Simulation summary

Q: What does PBEsol give for HfScNb₂ (space group Cmm2, #35)?
A: The computed band gap is 0.00 eV.

Q: What does r²SCAN+rVV10 give for Fr₂K₂OI₂ (space group I4/mmm, #139)?
A: The E_hull is 10 meV atom⁻¹, the density is 4.68 g/cm3 and the formation energy E_f calculated with spin–orbit coupling (SOC) is -1.511 eV/atom.